r2SCAN with HSE06 band edges gives a S interstitial (Sᵢ) in Cu₂SiS₃ (Cmc2₁) (remark: further charges may be stable) an emission width at 300 K (hole capture at charge -2) of 0.24 eV.
DFT-r2SCAN predicts that the (001) face of BaCl₂F₇ (P1) has a surface energy of 0.2 J/m2.
DFT-HSE06 predicts that CaSeO₃ (P2₁) has a calculated band gap of 5.5 eV.
DFT-r2SCAN gives BiPd₄Sr₂Sb₃ (P4̄m2) a reflectance (450 nm) of 23 %, a reflectance (550 nm) of 50 %, a reflectance (633 nm) of 64 % and a reflectance (650 nm) of 66 %.
DFT-r2SCAN gives AlFeCrB₂ (Amm2) a colour CIELAB (L*) of 74, a colour CIELAB (a*) of 1, a colour CIELAB (b*) of 0.00 and a colour CIELAB (C*) of 1.
DFT-r2SCAN predicts that weberite-type TaDy₃O₇ (C222₁) (remark: signs depend on the cell's orientation) has a Pockels coefficient (r41) of 0.70 pm/V, a Pockels coefficient (r63) of -0.47 pm/V and a Pockels coefficient (r52) of 0.07 pm/V.
r2SCAN+rVV10 gives Nd₃S₂Br₅ (Pnma) a density of 5.37 g/cm³ and an energy above competing phases of -1 meV/atom.
r2SCAN+rVV10 gives the (102) surface of ZnBe3Se4 (I-42m) a surface ionization energy of 6.2 eV.